Nb<sub>6</sub>CN<sub>2</sub> [No. 149]; LDA; volume of the conventional unit cell (Z = 1) 118.8 Å³; volume per atom 13.21 Å³